Simulation summary

1. LaPt2O4 (I41/a, #88): PBE density 10.45 g/cm3, decomposition energy (negative if stable) -25 meV atom⁻¹, E_coh 5.56 eV per atom, DOS at the Fermi level 0.61 per eV per atom
2. AgMoO2(AsO4) (P212121, #19): r2SCAN density 5.05 g/cm3, decomposition energy (negative if stable) 0 meV atom⁻¹, E_coh 4.62 eV per atom